formula & space group & functional & ħω_p (directional average) [eV] & unscreened plasma energy in the basal plane [eV] & ω$_{p}$ ∥ c [eV] & ρ × λ (directional average) [10⁻¹⁶ Ω m²] & ab-plane ρ × λ [10⁻¹⁶ Ω m²] & ρ$_{0λ}$ along c [10⁻¹⁶ Ω m²] \\
\hline
PdScSi & P6$_{3}$/mmc & DFT-r2SCAN & 5.367 & 4.083 & 7.284 & 11.80 & 20.44 & 6.393 \\